Simulation summary

crystal	space group	system	method	remark	result
Ga₂BaPo₄	I422, No. 97	-	HSE06 hybrid DFT	-	calculated energy band gap 0.50 eV
ErFe2Ge2C	P4/mmm	-	r2SCAN meta-GGA	-	G 72 GPa; Young modulus 183 GPa
Ga₇Ir₃	Im-3m, No. 229	-	r2SCAN meta-GGA	-	reflectance dip wavelength 550 nm; minimum reflectance of the dip 28 %
SrPtIn	Pnma	-	r2SCAN meta-GGA	metallic, and in good metals electrons carry most of the heat	B/G ratio 2.56; speed of longitudinal sound waves 3.46 km/s; v_t 1.75 km/s; average sound speed v_avg 1.96 km/s; θ_Debye 201 K; minimum phonon thermal conductivity 0.46 W m-1 K-1
CsHF	C2/m, No. 12	+0.75% [100] uniaxial strain	vdW-DF3-opt1	-	calculated energy band gap 5.56 eV
MnLi₄Te₄	I-42m, No. 121	-	SCAN	doubtful: it includes the strain energy of another functional's geometry	ΔH_f -0.72 eV atom⁻¹
Ca₄AsSeSCl	I-4m2, No. 119	+1% [100] uniaxial strain	r2SCAN meta-GGA	without LO-TO splitting	highest optical phonon frequency at Γ 230 cm⁻¹
MgPt5As	P4/mmm	(101) surface, ending in half a plane of Pt over Pt and Pt	r2SCAN meta-GGA	-	workfunction 4.90 eV
NiMnTeS	R3m	at 300 K	r²SCAN+rVV10	-	cubic anharmonic force as a percentage of the harmonic force at classical thermal displacements 24; percentage contribution of four-phonon processes to the scattering of heat-carrying phonons 14; Wigner coherence term as a percentage of total κ_L 2
K2CdSnS4	I-42m	+0.5% biaxial strain in the (110) plane	HSE06 hybrid DFT	-	calculated direct gap E_g,dir 3.191 eV
Al₂PdNb	P4/mmm, No. 123	-	r2SCAN meta-GGA	-	volume-normalized absorption cross section of a small nanosphere in water (400–700 nm) 14 μm²/μm³; volume-normalized absorption cross section of a small nanosphere in water (700–1350 nm) 4.9 μm²/μm³
Rb2CrO3	C2/c	-	r²SCAN+U	-	ΔH_f -1.99 eV atom⁻¹
ScRbS₂	R3m, No. 160	-	WC	-	calculated energy band gap 1.79 eV
Rb2TlNpBr6	P21/c	-	r²SCAN+rVV10	-	distance to the convex hull 44 meV atom⁻¹; E_coh 3.55 eV atom⁻¹; crystal density 4.81 g cm⁻³; heat of formation with spin-orbit effects included -1.721 eV atom⁻¹
AgCu₃Pd₂	P4/mmm, No. 123	-	r2SCAN meta-GGA	-	partial DOS of Pd 4d states at E_F per eV and Pd atom 0.17; partial DOS of Cu 3d states at E_F per eV and Cu atom 0.10; partial DOS of Ag 4d states at E_F per eV and Ag atom 0.030
BiO₂	Pnna, No. 52	-	r2SCAN meta-GGA	-	Bader volume averaged over Bi sites 16.2 Å³; Bader volume averaged over O sites 14.2 Å³
Ga₉Ir₃Y₂	Cmcm, No. 63	-	r2SCAN meta-GGA	-	partial DOS of Y 4d states at E_F per eV and Y atom 0.43; partial DOS of Ir 5d states at E_F per eV and Ir atom 0.29; partial DOS of Ga 4s states at E_F per eV and Ga atom 0.027; partial DOS of Ga 4p states at E_F per eV and Ga atom 0.16
AuRb₄O₄	I4/m, No. 87	-	r2SCAN meta-GGA	-	distance to the convex hull 54 meV atom⁻¹; E_coh 3.03 eV atom⁻¹; crystal density 5.28 g cm⁻³; heat of formation with spin-orbit effects included -1.072 eV atom⁻¹
IrPb₂SrO₆	P2₁/c, No. 14	-	r2SCAN meta-GGA	-	DOS at the Fermi level (SOC included) 0.15 per eV per atom
ScTlFr₂Br₆	Fm-3m, No. 225	-	HSE06 hybrid DFT	-	calculated direct gap E_g^dir 3.96 eV; calculated energy gap including spin-orbit interaction 3.83 eV; calculated smallest direct gap including spin–orbit coupling (SOC) 3.83 eV
PaGdO₄	P4/mmm, No. 123	-	r2SCAN meta-GGA	-	bulk elastic modulus 208 GPa
BiHgSb	C2/m, No. 12	-	HSE06 hybrid DFT	-	calculated energy band gap 0.00 eV
ScAcGeO₅	C2/c, No. 15	-	r2SCAN meta-GGA	-	average partial charge on scandium by Bader partitioning 2.12 e; average partial charge on actinium by Bader partitioning 2.34 e; average partial charge on germanium by Bader partitioning 2.42 e; average partial charge on oxygen by Bader partitioning -1.38 e
U₃O₈	Cmcm, No. 63	-	r²SCAN+U	-	one-dimensional rms displacement of U atoms at 298 K 0.060 angstrom; one-dimensional rms displacement of O atoms at 298 K 0.110 angstrom
BiNa₃Cl₆	R-3, No. 148	-	r²SCAN shifted to the HSE06 gap + spin-orbit coupling	-	refractive index extrapolated to infinite wavelength 1.82; electronic dielectric constant 3.31; index of refraction at 589 nm 1.89; long-wavelength birefringence 0.048; refractive-index anisotropy at 589 nm 0.055; Abbe's number 16
BiCa₂I	C2/c, No. 15	-	derived from a search for surface states (r²SCAN)	may differ on a face or cut of like energy; a narrow gap among heavy atoms, without spin-orbit coupling	semilocal E_g(surface)/E_g(bulk) 100 %
WZrBaO₆	P-31c, No. 163	holes	r²SCAN + spin-orbit coupling	-	Seebeck coefficient at 900 K and a carrier concentration of 1e+18 cm⁻³ 758 uV/K; Seebeck coefficient at 900 K and a carrier concentration of 1e+19 cm⁻³ 560 uV/K; Seebeck coefficient at 900 K and a carrier concentration of 1e+20 cm⁻³ 364 uV/K; Seebeck coefficient at 900 K and a carrier concentration of 1e+21 cm⁻³ 183 uV/K
CdSiAsP	I212121	O on As's site, in the growth that favours it most	r²SCAN with HSE06 band edges	-	defect formation energy with E_F halfway between the VBM and CBM 2.30 eV
Ca2HfTiAs4	P2/m	-	r2SCAN meta-GGA	-	occupied As 4p band center relative to the Fermi level -2.58 eV
SnSi₈C	R3m, No. 160	-2.4% [11-20] uniaxial strain	DFT-LDA	-	N(E) within ~0.2 eV of E_F 0.119 states/eV per atom
P-3m1 CaI2(0001) on P-4m2 InGaP2(100) [zincblende (110)]	-	-	r²SCAN+rVV10	-	ideal work of separation (W_sep) 0.21 J/m2; minimum atom–atom distance between film and substrate 3.58 angstrom; interface dipole barrier -0.39 eV
Nb₂Tl₂O₇	Imma, No. 74	gap: HSE06, wavelength: 248, period: 100, width: 30, height: 150	r²SCAN with the gap of HSE06, with independent particles	-	optical constant n of the film at a wavelength of 248 nm 3.14; Im(ñ) of the film at 248 nm 1.78